Computed values

Q: What does DFT (r2SCAN) give for Ba3Ti4Ta4O21 (C2/c)?
A: The n-type DOS effective mass is 0.82 m0, the 300 K effective density of conduction-band states N_C is 1.8e+19 per cm³, the energy difference between the first and second conduction bands is 0.37 eV, the hole mass is 4.3 m0, the hole DOS effective mass is 4.1 m0 and the 300 K effective density of valence-band states N_V is 2.1e+20 per cm³.

Task: estimate the r2SCAN+rVV10 result for (C8H14N2)Cl2 (P-1).
Answer: n-type DOS effective mass 4.2 m0, 300 K effective density of conduction-band states N_C 2.2e+20 per cm³, energy difference between the first and second conduction bands 0.37 eV, hole mass 2.5 m0, hole DOS effective mass 2.6 m0 and 300 K effective density of valence-band states N_V 1.1e+20 per cm³

Q: What does r2SCAN+rVV10 give for Cs3Ca2PaSe6 (C2/m)?
A: The n-type DOS effective mass is 23 m0, the 300 K effective density of conduction-band states N_C is 2.7e+21 per cm³, the energy difference between the first and second conduction bands is 0.16 eV, the hole mass is 2.6 m0, the hole DOS effective mass is 4.2 m0 and the 300 K effective density of valence-band states N_V is 2.2e+20 per cm³.

Q: What does r2SCAN+rVV10 give for Li2S2O6·2H2O (Pnma)?
A: The n-type DOS effective mass is 5.0 m0, the 300 K effective density of conduction-band states N_C is 2.8e+20 per cm³, the energy difference between the first and second conduction bands is 0.00 eV, the hole mass is 13 m0, the hole DOS effective mass is 21 m0 and the 300 K effective density of valence-band states N_V is 2.5e+21 per cm³.

Task: estimate the DFT (r2SCAN) result for Ag2ScF5 (Pnma).
Answer: n-type DOS effective mass 0.54 m0, 300 K effective density of conduction-band states N_C 9.9e+18 per cm³, energy difference between the first and second conduction bands 1.36 eV, hole mass 8.9 m0, hole DOS effective mass 11 m0 and 300 K effective density of valence-band states N_V 9.5e+20 per cm³

Task: estimate the r2SCAN+rVV10 result for InSnCl3 (R3c).
Answer: n-type DOS effective mass 3.4 m0, 300 K effective density of conduction-band states N_C 1.6e+20 per cm³, energy difference between the first and second conduction bands 0.00 eV, hole mass 4.2 m0, hole DOS effective mass 12 m0 and 300 K effective density of valence-band states N_V 1.1e+21 per cm³

Q: What does DFT (r2SCAN) give for Li4FeN2 (lithium nitridoferrate(II)) (P-1)?
A: The n-type DOS effective mass is 3.9 m0, the 300 K effective density of conduction-band states N_C is 1.9e+20 per cm³, the energy of the next same-spin conduction band above the lowest conduction band is 0.04 eV, the hole mass is 4.9 m0, the hole DOS effective mass is 4.0 m0 and the 300 K effective density of valence-band states N_V is 2e+20 per cm³.

Q: What does r2SCAN+rVV10 give for FrNiPS4 (I4/mcm)?
A: The n-type DOS effective mass is 2.2 m0, the 300 K effective density of conduction-band states N_C is 8.4e+19 per cm³, the energy difference between the first and second conduction bands is 0.26 eV, the hole mass is 5.0 m0, the hole DOS effective mass is 7.1 m0 and the 300 K effective density of valence-band states N_V is 4.7e+20 per cm³.

Q: What does r2SCAN+rVV10 give for RbNaIrCl6 (P312)?
A: The n-type DOS effective mass is 8.4 m0, the 300 K effective density of conduction-band states N_C is 6.1e+20 per cm³, the energy of the next same-spin conduction band above the lowest conduction band is 2.22 eV, the hole mass is 8.8 m0, the hole DOS effective mass is 9.1 m0 and the 300 K effective density of valence-band states N_V is 6.9e+20 per cm³.

Task: estimate the DFT (r2SCAN) result for Cd2PdF8 (C2/m).
Answer: n-type DOS effective mass 9.1 m0, 300 K effective density of conduction-band states N_C 6.9e+20 per cm³, energy difference between the first and second conduction bands 0.19 eV, hole mass 4.8 m0, hole DOS effective mass 10 m0 and 300 K effective density of valence-band states N_V 8e+20 per cm³

Q: What does DFT (r2SCAN) give for CeCuInS3 (Cmcm)?
A: The n-type DOS effective mass is 18 m0, the 300 K effective density of conduction-band states N_C is 2e+21 per cm³, the energy difference between the first and second conduction bands is 0.00 eV, the hole mass is 0.93 m0, the hole DOS effective mass is 0.96 m0 and the 300 K effective density of valence-band states N_V is 2.3e+19 per cm³.

Q: What does DFT (r2SCAN) give for Rb3KRh2O6 (C2/m)?
A: The n-type DOS effective mass is 24 m0, the 300 K effective density of conduction-band states N_C is 3e+21 per cm³, the energy of the next same-spin conduction band above the lowest conduction band is 0.60 eV, the hole mass is 47 m0, the hole DOS effective mass is 18 m0 and the 300 K effective density of valence-band states N_V is 1.9e+21 per cm³.

Task: estimate the r2SCAN+U result for K6MnF8 (Fm-3m).
Answer: n-type DOS effective mass 0.39 m0, 300 K effective density of conduction-band states N_C 6.1e+18 per cm³, energy of the next same-spin conduction band above the lowest conduction band 2.67 eV, exchange splitting between the conduction band minima of the two spin channels 0.16 eV, hole DOS effective mass 24 m0 and 300 K effective density of valence-band states N_V 3e+21 per cm³

Task: estimate the r2SCAN+U result for SrGaUO5 (C2/c).
Answer: n-type DOS effective mass 6.4 m0, 300 K effective density of conduction-band states N_C 4.1e+20 per cm³, energy of the next same-spin conduction band above the lowest conduction band 0.05 eV, hole DOS effective mass 41 m0, 300 K effective density of valence-band states N_V 6.6e+21 per cm³ and energy separation to the next valence band of the same spin 1.23 eV

Q: What does r2SCAN+U give for Ba6Y2Co4O15 (P2/c)?
A: The n-type DOS effective mass is 12 m0, the 300 K effective density of conduction-band states N_C is 1e+21 per cm³, the energy of the next same-spin conduction band above the lowest conduction band is 0.00 eV, the hole DOS effective mass is 18 m0, the 300 K effective density of valence-band states N_V is 1.9e+21 per cm³ and the energy separation to the next valence band of the same spin is 0.00 eV.

Q: What does DFT (r2SCAN) give for Gd2US5 (Pnma)?
A: The n-type DOS effective mass is 0.65 m0, the 300 K effective density of conduction-band states N_C is 1.3e+19 per cm³, the energy of the next same-spin conduction band above the lowest conduction band is 0.09 eV, the exchange splitting between the conduction band minima of the two spin channels is 0.38 eV, the hole mass is 2.7 m0 and the hole DOS effective mass is 2.2 m0.

Task: estimate the DFT (r2SCAN) result for Cs2Be3S4 (Ibam).
Answer: n-type DOS effective mass 0.49 m0, 300 K effective density of conduction-band states N_C 8.5e+18 per cm³, energy difference between the first and second conduction bands 0.59 eV, hole mass 2.0 m0, hole DOS effective mass 2.1 m0 and 300 K effective density of valence-band states N_V 7.4e+19 per cm³

Task: estimate the r2SCAN+U result for YCrUO6 (P-31c).
Answer: n-type DOS effective mass 30 m0, 300 K effective density of conduction-band states N_C 4.1e+21 per cm³, energy of the next same-spin conduction band above the lowest conduction band 0.00 eV, hole mass 11 m0, hole DOS effective mass 8.9 m0 and 300 K effective density of valence-band states N_V 6.7e+20 per cm³

Q: What does DFT (r2SCAN) give for Sr(BF4)F (C2/c)?
A: The n-type DOS effective mass is 0.67 m0, the 300 K effective density of conduction-band states N_C is 1.4e+19 per cm³, the energy difference between the first and second conduction bands is 1.74 eV, the hole mass is 2.2 m0, the hole DOS effective mass is 14 m0 and the 300 K effective density of valence-band states N_V is 1.3e+21 per cm³.

Task: estimate the DFT (r2SCAN) result for K2CaThF8 (I-4m2).
Answer: n-type DOS effective mass 4.6 m0, 300 K effective density of conduction-band states N_C 2.4e+20 per cm³, energy difference between the first and second conduction bands 0.01 eV, hole mass 5.6 m0, hole DOS effective mass 5.0 m0 and 300 K effective density of valence-band states N_V 2.8e+20 per cm³

Q: What does DFT (r2SCAN) give for LiNpF5 (C2/c)?
A: The n-type DOS effective mass is 46 m0, the 300 K effective density of conduction-band states N_C is 7.9e+21 per cm³, the energy of the next same-spin conduction band above the lowest conduction band is 0.02 eV, the hole DOS effective mass is 44 m0, the 300 K effective density of valence-band states N_V is 7.3e+21 per cm³ and the energy separation to the next valence band of the same spin is 0.16 eV.

Q: What does DFT (r2SCAN) give for Ba2HoTaO6 (Fm-3m)?
A: The n-type DOS effective mass is 2.4 m0, the 300 K effective density of conduction-band states N_C is 9.3e+19 per cm³, the energy difference between the first and second conduction bands is 0.00 eV, the hole mass is 2.2 m0, the hole DOS effective mass is 7.3 m0 and the 300 K effective density of valence-band states N_V is 4.9e+20 per cm³.

Q: What does r2SCAN+U give for PbNiIn2O6 (R3)?
A: The n-type DOS effective mass is 0.19 m0, the 300 K effective density of conduction-band states N_C is 2.1e+18 per cm³, the energy of the next same-spin conduction band above the lowest conduction band is 1.96 eV, the hole mass is 7.4 m0, the hole DOS effective mass is 11 m0 and the 300 K effective density of valence-band states N_V is 9.7e+20 per cm³.

Q: What does r2SCAN+rVV10 give for Nb3TeBr3Cl4 (P3m1)?
A: The n-type DOS effective mass is 5.4 m0, the 300 K effective density of conduction-band states N_C is 3.1e+20 per cm³, the energy difference between the first and second conduction bands is 0.63 eV, the hole mass is 11 m0, the hole DOS effective mass is 12 m0 and the 300 K effective density of valence-band states N_V is 1e+21 per cm³.